Computed values

Task: estimate the r2SCAN result for RhZn$_{15}$ (space group P$\bar{6}$m2).
Answer: shear modulus 49.8 GPa, Young's modulus (Y) 129 GPa, Poisson's ratio ν 0.30, theoretical density 8.10 g/cc, incompressibility K 107 GPa and A$_U$ 0.04